Computed values

formula; space group; theory; result
Cs4Li4PoTe3; I4mm; DFT (r2SCAN); unit cell volume (24 atoms) 868.9 Å³
Al4As2Se3; Pc; r²SCAN+rVV10; "unit-cell volume 1727 Å³; number of formula units Z 8; volume per atom 23.99 Å³"
BaPb2Zr3O9; Amm2; MACE-MPA-0 (machine-learned potential); volume of the conventional unit cell (Z = 2) 459.3 Å³
Sr4CuZnW2O12; P4/m; DFT (r2SCAN); "volume of the conventional unit cell 248.4 Å³; number of formula units Z 1"
InGa2AlSb4; Fmm2; DFT (PBEsol); unit-cell volume (32 atoms) 965.2 Å³
Y4As2Te3; P-6m2; DFT (r2SCAN); "volume of the conventional unit cell 287.3 Å³; number of atoms in the cell 9"
TaPtSe3Te; Cm; rVV10; "unit-cell volume 292.6 Å³; number of atoms in the cell 12; volume per atom 24.39 Å³"
HfN; P63/mmc; DFT (LDA); "cell volume 44.58 Å³; number of atoms in the cell 4"